DFT results

formula & symmetry & theory & result \\
\hline
L12 Pt₃Ga & - & MACE-MPA-0 (machine-learned potential) & unit-cell volume 61.30 Å³; number of atoms in the cell 4; volume per atom 15.33 Å³ \\
ScNi₂Al₅ & I4/mmm & DFT (r2SCAN) & unit-cell volume 232.0 Å³; number of formula units Z 2; volume per atom 14.50 Å³ \\
Lu₂Bi₃ & P4/nmm & r2SCAN+rVV10 & unit-cell volume 308.8 Å³; number of formula units Z 2 \\
GaScO₃ & Cm & DFT-PBEsol & unit-cell volume 234.2 Å³; number of formula units Z 4 \\
Fe₃NiO₄ & Pm3̄m & PET-OMat-S (machine-learned potential) & unit-cell volume (8 atoms) 82.77 Å³ \\
BeZn₄Te₅ & Cm & revTPSS & unit-cell volume (20 atoms) 541.1 Å³; volume per atom 27.06 Å³ \\
Al2AsSb & Pmm2 & DFT (r2SCAN) & unit-cell volume 312.2 Å³; number of formula units Z 3 \\
Mo2Ni3Ag3 & Pm & DFT-PBE & unit-cell volume 118.0 Å³; number of formula units Z 1; volume per atom 14.75 Å³ \\
LaScNb₂O₈ & I4̄ & AM05 & unit-cell volume 295.8 Å³; number of formula units Z 2 \\
Fe₃CoPdNi & Pm & EAM (force field) & unit-cell volume (Z = 1) 72.74 Å³ \\
Ru₃Ti₂Al & P3̄m1 & DFT (r2SCAN) & unit-cell volume 84.21 Å³; number of atoms in the cell 6 \\
CsAgF6 & R-3 & DFT (r2SCAN) & unit-cell volume (hexagonal axes, 24 atoms) 420.5 Å³ \\
Zn2SO & P4/mmm & AM05 & unit-cell volume 51.43 Å³; number of formula units Z 1; volume per atom 12.86 Å³ \\
LaMg₃Rh & P2₁/m & DFT (r2SCAN) & unit-cell volume (Z = 2) 233.3 Å³ \\
SrAg₂AlSe₄ & I222 & DFT (r2SCAN) & unit-cell volume 395.3 Å³; number of atoms in the cell 16; volume per atom 24.71 Å³ \\
ilmenite CdSnO₃ & R3̄ & SevenNet-0 (machine-learned potential) & unit-cell volume (hexagonal axes, 30 atoms) 407.9 Å³; volume per atom 13.60 Å³ \\